Simulation summary

* Zr4Ni3Pd (space group Pmm2): DFT (r2SCAN) average Bader charge of Zr 1.49 e, average Bader charge of Ni -1.44 e, average Bader charge of Pd -1.66 e
* LuSbI6 (space group C2), +2% biaxial strain in the (001) plane: SevenNet-0+D3(BJ) (machine-learned potential) (remark: without LO-TO splitting) highest Γ-point phonon frequency 122 cm^-1
* LaYAs (space group I4/mmm): r2SCAN+rVV10 site-projected magnetic moment of La 0.09 Bohr magnetons, site-projected magnetic moment of Y 0.12 Bohr magnetons
* Fd-3m ZnCr2O4 (100) grown on F-43m AlAs (100), fit 2: r2SCAN+rVV10 with HSE06 band edges band offset VBM(ZnCr2O4) − VBM(AlAs) -1.24 eV, band offset CBM(ZnCr2O4) − CBM(AlAs) 1.03 eV
* Ti5Mn7 (space group P-3m1): DFT (r2SCAN) atomic volume 14 Å³ per atom
* L12 Pt3Ag: vdW-DF3-opt2 (remark: doubtful) average DOS within approximately ±0.2 eV of the Fermi level 0.936 states/eV per atom
* thoreaulite (SnTa2O6), n-type conduction: HSE06 + SOC peak thermoelectric power factor per relaxation time at room temperature 19 ×10¹⁰ W/(m K² s), peak thermoelectric power factor per relaxation time at 600 K 24 ×10¹⁰ W/(m K² s), peak thermoelectric power factor per relaxation time at 900 K 25 ×10¹⁰ W/(m K² s)
* K3GdI3Cl3 (space group R3): r2SCAN+U ΔSCF, scaled to measurement predicted lowest Ce³⁺ 4f → 5d excitation energy 3.50 eV
* CePt4In (space group F-43m), ε_biax = +1% in the (001) plane: hybrid DFT (HSE06) calculated bandgap 0.0 eV; vs lab value: unstrained CePt4In (cubic, F-43m): band gap 0 eV (a metal, no gap)
* TlMoH2Br8 (space group P-1): r2SCAN+U+rVV10 m_h* along [01−1] 0.30 m₀, hole effective mass at 3° from the a axis 5.7 m₀
* TmFe4Ge2 (space group P4_2/mnm): DFT (r2SCAN) product of resistivity and electron mean free path along the least favourable axis 20.7 ×10⁻¹⁶ Ω m², transport spin polarization 44 %
* NbSe2Br2 (space group P-1): r2SCAN + SOC (remark: The undoped crystal's own electrons and holes change the coefficient by 10 μV/K or more up to 10¹⁸ per cm³ at 900 K, and the second set's often at heavier doping and lower temperature too. Those values hang on the gap, and on giving electrons and holes the same relaxation time. r2SCAN usually makes a gap too narrow. HSE06 gives these bands a gap of 1.84 eV) intrinsic electrical conductivity in the most conductive direction divided by the relaxation time at 600 K 0.00020 ×10¹⁸ per Ω m s, intrinsic electrical conductivity in the most conductive direction divided by the relaxation time at 900 K 0.014 ×10¹⁸ per Ω m s, relaxation-time-normalized conductivity at 600 K (undoped, second-highest principal value) 0.00012 ×10¹⁸ per Ω m s, relaxation-time-normalized conductivity at 900 K (undoped, second-highest principal value) 0.0080 ×10¹⁸ per Ω m s, smallest eigenvalue of the σ/τ tensor at zero doping and 600 K 6e-05 ×10¹⁸ per Ω m s, smallest eigenvalue of the σ/τ tensor at zero doping and 900 K 0.0041 ×10¹⁸ per Ω m s
* FeGaPb (space group F-43m): DFT (LDA) (remark: not the ground state; without LO-TO splitting) highest Γ-point phonon frequency 184 cm^-1
* La3RuGa (space group Pnma), 99Ru Mössbauer spectroscopy: DFT (r2SCAN) δ(Ru) relative to metallic Ru 0.10 mm/s, Ru Mössbauer quadrupole coupling constant e²qQ 1.09 mm/s, V_zz(Ru) 14.0 ×10²¹ V/m², asymmetry parameter of the electric field gradient at Ru 1
* Nb3Mn (space group Immm): DFT (r2SCAN) perceptual lightness L* 84, CIELAB a* 1, b* (CIELAB color) 5, chroma C* 5
* ordered ScGe0.5Sn0.5O3 (space group R3): DFT (r2SCAN) formation enthalpy -2.6 eV/atom
* MgSeO4 (space group Cmce): DFT (r2SCAN) avg. on-site spring constant k of Mg 105 N/m, avg. on-site spring constant k of Se 981 N/m, avg. on-site spring constant k of O 284 N/m
* In0.75Al0.25As/AlSb heterostructure, strained to In0.875Al0.125As (001): HSE06 + SOC band offset CBM(AlSb) − CBM(In0.75Al0.25As) 0.966 eV, band offset VBM(In0.75Al0.25As) − VBM(AlSb) -0.398 eV, calculated E_g(In0.75Al0.25As) 0.766 eV, calculated E_g(AlSb) 1.33 eV
* MnCoSb (space group P4/nmm): DFT (r2SCAN) abs. cross section per particle volume (small sphere in water, 400–700 nm) 15 μm²/μm³, abs. cross section per particle volume (small sphere in water, 700–1350 nm) 8.3 μm²/μm³
* Zr3ZnAl2 (space group P4/mmm): DFT (r2SCAN) unscreened Drude plasma energy 4.50 eV, smallest principal Drude plasma energy ħω_p 3.14 eV, lowest-energy plasmon 15.97 eV, solar absorptance of an opaque sample 43 %, VLT (10 nm film) 27 %, width of the photon-energy range with hyperbolic dispersion 0.00 eV
* Ti3Mo2Ni (space group P4/mmm): DFT (r2SCAN) atomic volume 15 Å³ per atom
* Cd2SnSiAs4 (space group I-4): HSE06 + SOC intrinsic Seebeck coefficient along the a axis at 600 K -561 uV/K, intrinsic Seebeck coefficient along the a axis at 900 K -366 uV/K, undoped c-axis Seebeck coefficient at 600 K -518 uV/K, undoped c-axis Seebeck coefficient at 900 K -332 uV/K
* LiGaW2O8 (space group P2/c): DFT (r2SCAN) α_e 5.40, E_b (electron polaron) 435 meV, mean polar LO phonon energy 75 meV
* RbPHS3 (space group C2/m): DFT (r2SCAN) calculated E_g^dir 2.69 eV
* non-crystalline La20Al20O60, substitutional cobalt impurity at the aluminum site, site-averaged: hybrid DFT (HSE06) (remark: this method missed its lab check; a learned potential made the glass) vertical defect level above E_v, charge state -2 to -1 3.06 eV, vertical trap depth below the conduction band edge for q = -2 → -1 2.21 eV
* Cu2CdSiS4 (space group Pmn2_1), at a temperature of 600 K: DFT (r2SCAN) a-axis lattice thermal conductivity 1.9 W/(m·K), phonon thermal conductivity along b 1.5 W/(m·K), κ_ph ∥ c 1.9 W/(m·K)
* Bi4P3Te (space group Pm): DFT (r2SCAN) crystallographic density D_x 7.70 g/cm³, energy relative to competing phases 146 meV/atom, E_coh per atom 2.61 eV/atom, electronic density of states at the Fermi level N(E_F) 0.34 per eV per atom
* NaCu3Te2 (space group R-3m): DFT (r2SCAN) density-of-states mass of conduction electrons 0.12 m₀, effective DOS N_c (T = 300 K) 1e+18 per cm³, energy offset of the second conduction band from the first 1.15 eV, effective mass of holes 1.2 m₀, hole DOS mass m_dh 2.9 m₀, effective density of states for holes at room temperature 1.2e+20 per cm³
* C10H9ClN2O (space group P-1): hybrid DFT (HSE06) calculated E_g^dir 4.04 eV, calculated band gap including spin-orbit coupling 4.00 eV
* KTlHg2F8 (space group P2/m): DFT (r2SCAN) E above hull 32 meV/atom, E_coh per atom 2.89 eV/atom, crystallographic density D_x 7.17 g/cm³, DFT+SOC formation energy -1.963 eV/atom
* KNiGa2(PO4)3·2H2O (space group C2/c): r2SCAN+U 4p-projected electron count per Ga site in the occupied bands 0.8, normalized first moment of the occupied Ga 4p projected density of states about the VBM -5.33 eV, 1s-projected electron count per H site in the occupied bands 0.4, normalized first moment of the occupied H 1s projected density of states about the VBM -7.03 eV, 3p-projected electron count per P site in the occupied bands 1.1, normalized first moment of the occupied P 3p projected density of states about the VBM -5.23 eV
* CaPt2Al3 (space group C2/m): DFT (r2SCAN) intensity reflection coefficient at 450 nm 49 %, intensity reflection coefficient at 550 nm 69 %, intensity reflection coefficient at 633 nm 74 %, intensity reflection coefficient at 650 nm 75 %